First-principles data

r2SCAN predicts that CaGeO3 wollastonite (P-1) has a self-trapping energy of the hole polaron of 0.80 eV and a hole polaron level depth (ε_pol − E_VBM) of 2.13 eV.
MACE-MPA-0 (machine-learned potential) gives a (110) slab of In2GaAs3 (C2221) (film 11.3 angstroms in thickness) a surface energy per unit area of 0.69 J m-2.